Computed values

germanium dioxide (space group I4̄, No. 82), substitutional P impurity at the O site (site 2 of 2), 1 in every 24 substituted
functional: SCAN
remark: doubtful: it includes the strain energy of another functional's geometry
substitution energy: 3.9 eV

tin carbide (space group R3̄m, No. 166), substitutional Li impurity at the Sn site, 1 in every 14 substituted
functional: PET-OMAD-S (machine-learned potential)
substitution energy: 0.0 eV

CoCuTi₂ (space group Fm3̄m, No. 225), substitutional Ni impurity at the Cu site, 1 in every 8 substituted
functional: DFT-r2SCAN
substitution energy: -0.6 eV

Fe₂NbV (space group P4/mmm, No. 123), substitutional Ti impurity at the vanadium site, 1 in every 8 substituted
functional: DFT-r2SCAN
remark: doubtful
substitution energy: -0.2 eV

BiGeTe₃ (space group P1̄, No. 2), substitutional Ga impurity at the Ge site, 1 in every 6 substituted
functional: r2SCAN+SOC
remark: doubtful: it includes the strain energy of another functional's geometry
substitution energy: -0.8 eV

ordered Hf₀.₂₅Ti₀.₇₅Ge₀.₅Si₁.₅ (space group C2, No. 5), substitutional Sb impurity at the Ge site (10-fold site), 1 in every 6 substituted
functional: SevenNet-0 (machine-learned potential)
substitution energy: 0.8 eV

L12 titanium trialuminide (space group Pm3̄m, No. 221), substitutional Mo impurity at the Al site, 1 in every 24 substituted
functional: DFT-PBEsol
substitution energy: -0.1 eV

ordered RuAs₁.₅P₀.₅ (space group Pm, No. 6), substitutional Bi impurity at the P site, 1 in every 4 substituted
functional: DFT-HSE06
substitution energy: 1.9 eV

B1 barium oxide, substitutional Ge impurity at the O site, 1 in every 27 substituted
functional: DFT-PBEsol
substitution energy: 7.7 eV

orthorhombic cobalt diselenide (space group Pnnm, No. 58), substitutional Al impurity at the Co site, 1 in every 8 substituted
functional: optPBE-vdW
remark: doubtful: it includes the strain energy of another functional's geometry
substitution energy: -0.5 eV

CrCuAl (space group P4/nmm), Cd substituting for Al, 1 in 8
functional: DFT-r2SCAN
substitution energy: 1.6 eV

CNi₃Zn (space group Pm3̄m, No. 221), substitutional Li impurity at the Zn site, 1 in every 8 substituted
functional: DFT-r2SCAN
substitution energy: -0.4 eV